Calculated properties

[r2SCAN+rVV10] tetragonal MgRhBi (I4/mmm): calculated band gap = 0.00 eV
[hybrid DFT (HSE06)] triclinic LiAgSc2Se3Te (P1): calculated band gap = 2.48 eV
[hybrid DFT (HSE06)] CaGdO(BO3) (Pnma): calculated band gap = 5.82 eV
[HSEsol] tetragonal TlCdF2Cl (P4mm): calculated band gap = 3.42 eV
[hybrid DFT (HSE06)] triclinic Ru9O10 (P-1): calculated band gap = 0.00 eV
[DFT (r2SCAN)] TiNb2P (Cmcm): calculated band gap = 0.00 eV
[hybrid DFT (HSE06)] Mg8Sn3Si (Pm-3m): calculated band gap = 0.34 eV
[optPBE-vdW] Ti2NbNi3Cu3Al3 (Imm2): calculated band gap = 0.00 eV
[EV93] trigonal KLaSnF6 (P3): calculated band gap = 4.03 eV
[EV93] monoclinic Zr2V2S7Se (Cm), at the lattice parameters of Zr2Sn2S7Se: calculated band gap = 0.17 eV
[DFT (r2SCAN)] monoclinic Sn5Se6 (C2/m): calculated band gap = 0.00 eV
[hybrid DFT (HSE06)] C13H13N3O6 (P-1): calculated band gap = 3.88 eV